1. orthorhombic Au3Cu2La3 (Cmcm): r²SCAN states at the Fermi level 0.72 per eV per atom
2. AgZnGaAl2 (P21/m): r²SCAN states at the Fermi level 0.28 per eV per atom
3. orthorhombic Pd3B (Imm2): r²SCAN states at the Fermi level 0.30 per eV per atom
4. orthorhombic Ni3Fe (Pmmm): r²SCAN states at the Fermi level 0.74 per eV per atom
5. orthorhombic PdRhYLa (Amm2): r²SCAN states at the Fermi level 0.60 per eV per atom
6. tetragonal InMg2Ca3 (P4/mmm): r²SCAN states at the Fermi level 0.59 per eV per atom
7. orthorhombic RuFeP (Pnma): r²SCAN states at the Fermi level 0.51 per eV per atom
8. Rh3ZnIn2 (P4/mmm): r²SCAN states at the Fermi level 0.23 per eV per atom
9. ZrTaIr2 (Pmma): r²SCAN states at the Fermi level 0.61 per eV per atom
10. cubic AuLi2Sb (F-43m): r²SCAN states at the Fermi level 0.049 per eV per atom
11. tetragonal Sn2In2Ag7Mg (I4/mmm): r²SCAN states at the Fermi level 0.34 per eV per atom
12. monoclinic ZrTeSe (C2/m): r²SCAN+rVV10 states at the Fermi level 0.040 per eV per atom
13. Y4CS (P2/m): r²SCAN states at the Fermi level 0.40 per eV per atom
14. tetragonal In3AuZr12 (P4/mmm): r²SCAN states at the Fermi level 0.90 per eV per atom
15. monoclinic AlMgBa (C2/m): r²SCAN states at the Fermi level 0.66 per eV per atom
16. orthorhombic Nb4P3 (Cmcm): r²SCAN states at the Fermi level 0.44 per eV per atom
17. monoclinic IrRu3V2 (P2/m): r²SCAN states at the Fermi level 0.77 per eV per atom
18. hexagonal AlRu3La2 (P63/mmc): r²SCAN states at the Fermi level 0.73 per eV per atom
19. monoclinic AlPdCa2O6 (P21/c): r²SCAN states at the Fermi level 0.54 per eV per atom
20. orthorhombic Ce3ON2 (Immm): r²SCAN states at the Fermi level 0.45 per eV per atom
21. CsHgCl2 (I4/mmm): r²SCAN+rVV10 states at the Fermi level 0.006 per eV per atom
22. Mg3Rh2AgIn3 (P-62m): r²SCAN states at the Fermi level 0.40 per eV per atom
23. orthorhombic WZrB2 (Amm2): r²SCAN states at the Fermi level 0.18 per eV per atom
24. Cu2ZrTe3 (C2/m): r²SCAN+rVV10 states at the Fermi level 0.024 per eV per atom